First-principles data

hexagonal Ta3Zr4 (space group #191) | DFT (r2SCAN) | Zr-4d N(E_F) per eV per Zr atom: 1.22 | Ta-5d N(E_F) per eV per Ta atom: 0.93
Co3InSnS2 (space group R-3m), O on S's site, in the growth that favours it most | r²SCAN with HSE06 band edges | midgap formation energy: 1.14 eV
orthorhombic AgAu4Pt (space group #63), (001) surface plane, slab: large | the study of adsorption in HSE06 (starting from r²SCAN+rVV10's structures) | E_ads of OH (HSE06): 1.37 eV | E_ads of OOH (HSE06): 4.97 eV | E_ads(OH) − E_ads(OOH) (HSE06): -3.59 eV
TbHg(100) on top of ZnSe(110), lattice match 2 | r²SCAN+rVV10 | shortest distance across the interface: 2.77 angstrom | dipole potential step across the interface: -0.949 eV
tetragonal Ba2Ga5Ir2 (space group #123) | DFT (r2SCAN) | Drude plasma energy ħΩ_p: 2.72 eV | RMS Fermi velocity: 3.78 ×10⁵ m/s | ρλ: 29.0 ×10⁻¹⁶ Ω m² | minimum unscreened plasma frequency: 1.61 eV | largest principal plasma frequency: 3.13 eV | ρλ product along the best axis: 23.6 ×10⁻¹⁶ Ω m²
tetragonal Ba5Zn3 (space group #123) | r²SCAN+rVV10 (remark: metallic, and in good metals electrons carry most of the heat) | Pugh's ratio B/G: 1.55 | longitudinal sound velocity: 2.57 km/s | shear-wave speed c_s: 1.51 km/s | mean sound speed: 1.68 km/s | characteristic Debye temperature Θ: 146 K | lower limit of lattice thermal conductivity: 0.27 W m-1 K-1
Y3ScC2Se2 (space group P3m1) | PET-OMat-S (machine-learned potential) | frequency of the lowest Γ-point optical mode (negative values denote imaginary frequencies): 66.69 cm⁻¹
orthorhombic BrO4Y3 (space group #63), O(i), in the growth that favours it most | r²SCAN with HSE06 band edges (remark: further charges may be stable) | formation energy at the VBM for charge state 0: 2.26 eV | formation energy at the VBM for charge state -1: 5.19 eV | formation energy at the VBM for charge state -2: 7.93 eV
α-HgS | rVV10 | frequency of the lowest Γ-point optical mode (negative values denote imaginary frequencies): 35.16 cm⁻¹
Cu2Mn(AsO4)2 (space group P-1) | r²SCAN+U | shear modulus: 38 GPa | Young's modulus: 101 GPa
4H-CSi, As(i) | r²SCAN with HSE06 band edges (remark: further charges may be stable) | emission FWHM at 300 K for electron capture in charge state +2: 0.52 eV
orthorhombic AlPt2 (space group #51) | DFT (r2SCAN) | worst-axis ρ_0λ: 67.9 ×10⁻¹⁶ Ω m²
BaO (space group P63/mmc), at 300 K | r²SCAN+rVV10 | wavenumber below which modes carry 50% of the heat in a polycrystal with 100 nm grains: 60 cm⁻¹ | wavenumber below which modes carry 90% of the heat in a polycrystal with 100 nm grains: 184 cm⁻¹
B1 SSr, +0.8% uniaxial strain along [111] | hybrid DFT (HSE06) | theoretical minimum direct band gap: 3.980 eV [observed: unstrained SSr (NaCl type, Fm-3m): smallest direct gap 4.83 eV (single crystal, 2 K, direct gap at X point)]
tetragonal Al2Cu2Ni (space group #139) | DFT (PBEsol) | formation energy from the elements: -0.40 eV atom⁻¹
tetragonal B8Ba4Cl2INaO18Sc2 (space group #102) | DFT (r2SCAN) | static k value: 9.0